- ordered Ag₃In₀.₂Al₀.₈ (P4/mmm, #123): r²SCAN energy above hull 40 meV/atom, cohesive energy 3.01 eV/atom, states at Fermi level 0.28 per eV per atom, unenhanced Sommerfeld coefficient 2.64 mJ/(mol K²), density 9.00 g/cm³